Calculated properties

crystal, space group, theory, unit cell volume [Å³], number of atoms in the cell
cubic VN, #225, LAK, 71.16, 8